First-principles data

Calculations on CoNiSi [Pnma] with DFT-r2SCAN yield a magnetisation μ0M of 0.23 T and a spin polarisation at the Fermi level of -37 %.
With r²SCAN+U, we obtain for RbPuF5 [P-1] a magnetisation μ0M of 0.40 T.